ordered FeGa₀.₅Al₀.₅ (P4/mmm, #123) | r²SCAN | shear modulus of elasticity: 80.7 GPa | Young's modulus: 203 GPa | transverse contraction ratio: 0.26 | crystal density: 6.77 g/cm³ | hydrostatic bulk modulus: 141 GPa | Ranganathan–Ostoja-Starzewski anisotropy index: 1.5